Crystal & Symmetry & Method & Absolute difference between the RPA and DFT formation energies [eV atom⁻¹] \\
\hline
Hf$_3$CuO & Cmcm & derived from r2SCAN and from the RPA on formation and cohesion (on r2SCAN's orbitals) & 0.068 \\
Os$_3$CuAl$_6$ & P4/mmm & derived from r2SCAN and from the RPA on formation and cohesion (on r2SCAN's orbitals) & 0.06 \\